First-principles data

r2SCAN run on BiPd5RhMg5 (space group Pmma) finished: cell volume (Z = 2) = 394.1 Å³
GFN1-xTB (tight binding) run on SnSi3Ge4 (space group R3m) finished: cell volume (hexagonal axes) = 581.5 Å³, number of formula units Z = 3, volume per atom = 24.23 Å³
revTPSS run on K2GeI6 (space group I4/m) finished: cell volume (18 atoms) = 692.6 Å³
r2SCAN run on PtLa2O5 (space group C2/c) finished: cell volume = 466.9 Å³, number of atoms in the cell = 32
r2SCAN run on NbTaMo2As6 (space group Cm) finished: cell volume = 369.3 Å³, number of formula units Z = 2
r2SCAN run on In2BaGe6As2 (space group R-3m) finished: cell volume (hexagonal axes, Z = 6) = 1724 Å³
PET-OMat-S+D3(BJ) (machine-learned potential) run on TaLiO2 (space group P6_3/mmc) finished: cell volume (8 atoms) = 74.75 Å³, volume per atom = 9.343 Å³
PET-OMat-S (machine-learned potential) run on Mo2PtNi (space group Pmmm) finished: cell volume (Z = 1) = 57.42 Å³, volume per atom = 14.36 Å³
r2SCAN run on In3Sc9O2 (space group P-3m1) finished: cell volume (14 atoms) = 268.0 Å³, volume per atom = 19.14 Å³
PET-OMat-S (machine-learned potential) run on PtLaGe (space group I4_1md) finished: cell volume = 281.2 Å³, number of formula units Z = 4
r2SCAN+rVV10 run on rock-salt PbTe (space group Fm-3m) finished: cell volume = 273.5 Å³, number of atoms in the cell = 8
r2SCAN run on Sn4Pd (space group Ccce) finished: cell volume = 482.8 Å³, number of atoms in the cell = 20
LDA run on Al4MgAs4Se (space group R3m) finished: cell volume (hexagonal axes, 30 atoms) = 691.0 Å³, volume per atom = 23.03 Å³
HSE06 run on TlHfSc2 (space group P4/mmm) finished: cell volume = 93.03 Å³, number of atoms in the cell = 4, volume per atom = 23.26 Å³
PBEsol run on ordered Hf1.5Zr0.5Pt2AlBi (space group C2) finished: cell volume (24 atoms) = 499.3 Å³
r2SCAN+rVV10 run on Cu2ZnGeTeS3 (space group Cm) finished: cell volume = 323.0 Å³, number of atoms in the cell = 16, volume per atom = 20.19 Å³
r2SCAN run on PbAg2MgBa4 (space group I4/mmm) finished: cell volume (16 atoms) = 600.0 Å³
r2SCAN run on InCdRbF6 (space group Imma) finished: cell volume (Z = 4) = 690.5 Å³
vdW-DF2 run on GaYN2 (space group P3m1) finished: cell volume = 65.23 Å³, number of atoms in the cell = 4, volume per atom = 16.31 Å³
rev-vdW-DF2 run on Sn3V2O8 (space group C2) finished: cell volume (Z = 2) = 402.3 Å³, volume per atom = 15.47 Å³
r2SCAN run on Mo14NbZr (space group Cmmm) finished: cell volume (Z = 2) = 514.9 Å³, volume per atom = 16.09 Å³
LDA run on In2AuBaGe (space group I4mm) finished: cell volume = 243.3 Å³, number of formula units Z = 2, volume per atom = 24.33 Å³
MACE-MPA-0 (machine-learned potential) run on BaSr4N2O2 (space group C2/m) finished: cell volume (Z = 2) = 402.1 Å³, volume per atom = 22.34 Å³
PET-MAD-S 1.6 (machine-learned potential) run on ordered PbCdS1.75Se0.25 (space group Cm) finished: cell volume = 929.8 Å³, number of atoms in the cell = 32, volume per atom = 29.06 Å³